Li2CdBr4 in I-42m; r2SCAN+rVV10; static k value: 5.0
hexagonal Zr₂RuSi in #194; DFT-r2SCAN; min. optical phonon freq. at Γ (imag. as negative): 65.57 cm^-1
tetragonal LaFeNiAs₂ in #119; DFT-r2SCAN; ρ_calc: 7.36 g/cm^3; ΔE vs. competing phases: 46 meV/atom; cohesive energy E_c: 4.61 eV per atom; DOS at E_F: 0.55 per eV per atom
trigonal MnAs₂O₆ in #162, double counting: following, kelvin: 600; PBEsol+DMFT at 600 K with no U on the anions; share of the density of states projected onto magnetic ions at the poorer gap edge in dynamical mean-field theory (0 if there is no gap or a wide band sets it): 0.0 %
tetragonal ordered PtHg₀.₅Zn₀.₅ in #123; DFT-r2SCAN; computed band gap: 0.00 eV
triclinic Ga₂Cr₃O₈ in #2; r2SCAN+U; ρ_calc: 5.56 g/cm^3; ΔE vs. competing phases: 56 meV/atom
rhombohedral InAlO₃ in #160, (0001) in-plane biaxial strain of +2.4%; DFT-PBEsol; elastic constant C33: 295.6 GPa; elastic constant C44: 103.2 GPa; energy relative to the unstrained structure: 12.34 meV/atom; direction-averaged in-plane stress σ_ip (positive for tension): 7.491 GPa; Poisson's ratio (Hill): 0.297; longitudinal wave speed c_L in a polycrystal: 7.116 km s⁻¹
tetragonal Ba₂NbO₂F₃ in #119; r2SCAN+rVV10; ρ_calc: 6.01 g/cm^3; ΔE vs. competing phases: 292 meV/atom; cohesive energy E_c: 5.82 eV per atom; DOS at E_F: 0.10 per eV per atom
tetragonal CuGaSi₂As₄ in #82; a calculation of effective masses (r2SCAN on HSE06's structure, without spin-orbit coupling); average hole effective mass: 0.34 m_e; electron effective mass for density of states calculations: 0.27 m_e; minimum directional electron effective mass: 0.17 m_e; heaviest principal electron mass: 0.18 m_e; CB to CB+1 separation ΔE at the CBM k-point: 0.86 eV; m*_DOS,h: 0.40 m_e
monoclinic PdSeS in #4; vdW-DF3-opt2; magnetic moment per atom: 0.00 μB/atom
cubic ScPt₃H in #221; DFT-r2SCAN; ρ_calc: 15.83 g/cm^3; cohesive energy E_c: 5.47 eV per atom; DOS at E_F: 0.036 per eV per atom
RaNi2Ge in P63/mmc; DFT-r2SCAN; magnetic moment per atom: 0.00 μB/atom
PdBi2 in I4/mmm; phonons alone in r2SCAN, at 300 K; electron MFP at 300 K from r²SCAN: 3.6 nm
triclinic Cs₃TaSe₆ in #1; DFT-r2SCAN; computed lowest direct bandgap: 1.51 eV
orthorhombic CoNiCuAl₃ in #38, under +4.5% shear between [100] and [001]; LAK; computed band gap: 0.00 eV
hexagonal Y₇Sc₃Ge₆ in #189; DFT-PBE; ρ_calc: 5.16 g/cm^3; ΔE vs. competing phases: 45 meV/atom; cohesive energy E_c: 4.80 eV per atom; DOS at E_F: 0.55 per eV per atom
tetragonal KClF₄ in #140; DFT-HSE06; computed lowest direct bandgap: 5.81 eV; ρ_calc: 2.40 g/cm^3
Pd3S4Cl2 in C2/m; rev-vdW-DF2; ρ_calc: 4.72 g/cm^3; ΔE vs. competing phases: 25 meV/atom
cubic NaLi₂Sb in #225; DFT-PBEsol; min. optical phonon freq. at Γ (imag. as negative): 140.1 cm^-1; average κ_L at 300 K: 3.601 W/(m·K); mean phonon thermal conductivity κ_ph at 300 K, excluding phonon-isotope scattering: 3.695 W/(m·K)
CuAu-ordered Ga₀.₅Al₀.₅N, (001) in-plane biaxial strain of -1%; DFT-PBE; out-of-plane strain ε_⊥ for the (001) orientation: 1.040 %
MoVC2 in R-3m; PET-OMAD-S (machine-learned potential) (remark: without LO-TO splitting); top zone-centre optical mode: 704 cm^-1
tetragonal CaFeSiB₃ in #139; DFT-r2SCAN; magnetic moment per atom: 0.00 μB/atom
triclinic Sm₄Fe₃TiO₁₂ in #2; DFT-HSE06; ρ_calc: 7.14 g/cm^3; ΔE vs. competing phases: 5 meV/atom
orthorhombic UCu₄Si₂ in #65; DFT-r2SCAN; ρ_calc: 8.91 g/cm^3; ΔE vs. competing phases: 35 meV/atom; cohesive energy E_c: 4.61 eV per atom; DOS at E_F: 0.44 per eV per atom